{"formula": "CoSi2 on ZnS(110)", "xc": "DFT (r2SCAN)", "interfacial energy per unit area (γ_int) [J/m2]": 1.61}
{"formula": "Mg₂Au/c-BN(110) interface", "xc": "DFT (r2SCAN)", "interfacial energy per unit area (γ_int) [J/m2]": 3.31}